Calculated properties

Q: What does HSE06, with the vacuum from r²SCAN+rVV10 give for the (001) surface of CsLiO [P4/nmm]?
A: The surface ionization energy I from DFT-HSE06 is 2.00 eV and the HSE06 electron affinity of the most stable surface is -1.99 eV.

Task: estimate the HSE06, with the vacuum from r²SCAN+rVV10 result for rhombohedral Ca3O4H2(0001) [R-3m, no. 166].
Answer: surface ionization energy I from DFT-HSE06 5.05 eV and depth of the HSE06 conduction band minimum below the vacuum level -0.88 eV